Simulation summary

When Th4GeTe4 (space group C2/m, no. 12) is calculated with r2SCAN+rVV10, the average Bader volume of Th is 25.2 Å^3, the average Bader volume of Ge is 30.8 Å^3 and the average Bader volume of Te is 41.5 Å^3. When Hf2VPd (space group P4/mmm, no. 123) is calculated with r2SCAN, the average Bader volume of Hf is 16.5 Å^3, the average Bader volume of V is 16.6 Å^3 and the average Bader volume of Pd is 22.4 Å^3. We ran r2SCAN on YSc4Pt5 (space group P4/mmm, no. 123) and found that its average Bader volume of Y is 14.6 Å^3, its average Bader volume of Sc is 10.0 Å^3 and its average Bader volume of Pt is 25.7 Å^3. We ran r2SCAN+rVV10 on LiBaScBr6 (space group P-31c, no. 163) and found that its average Bader volume of Li is 3.8 Å^3, its average Bader volume of Ba is 28.7 Å^3, its average Bader volume of Sc is 10.4 Å^3 and its average Bader volume of Br is 40.2 Å^3. We ran r2SCAN on HfCu4Sn (space group F-43m, no. 216) and found that its average Bader volume of Hf is 14.7 Å^3, its average Bader volume of Cu is 13.2 Å^3 and its average Bader volume of Sn is 20.2 Å^3. When Y8As3S4 (space group C2/m, no. 12) is calculated with r2SCAN, the average Bader volume of Y is 18.2 Å^3, the average Bader volume of As is 33.1 Å^3 and the average Bader volume of S is 28.2 Å^3. We ran r2SCAN on Hf2Nb3Ge4 (space group Pnma, no. 62) and found that its average Bader volume of Hf is 15.1 Å^3, its average Bader volume of Nb is 15.3 Å^3 and its average Bader volume of Ge is 19.9 Å^3. We ran r2SCAN on SrCa2Al6 (space group P6/mmm, no. 191) and found that its average Bader volume of Sr is 19.2 Å^3, its average Bader volume of Ca is 15.0 Å^3 and its average Bader volume of Al is 28.1 Å^3. When Li3Tl (space group Fm-3m, no. 225) is calculated with r2SCAN, the average Bader volume of Li is 4.1 Å^3 and the average Bader volume of Tl is 60.9 Å^3. We ran r2SCAN on Ni3VSeS3 (space group R3m, no. 160) and found that its average Bader volume of Ni is 13.1 Å^3, its average Bader volume of V is 9.1 Å^3, its average Bader volume of Se is 27.2 Å^3 and its average Bader volume of S is 24.0 Å^3. We ran r2SCAN+rVV10 on TlLaCdSe3 (space group Cmcm) and found that its average Bader volume of Tl is 31.3 Å^3, its average Bader volume of La is 21.9 Å^3, its average Bader volume of Cd is 19.8 Å^3 and its average Bader volume of Se is 35.1 Å^3. We ran r2SCAN on Zr5PdZn4 (space group P4/mmm, no. 123) and found that its average Bader volume of Zr is 16.4 Å^3, its average Bader volume of Pd is 22.7 Å^3 and its average Bader volume of Zn is 19.8 Å^3.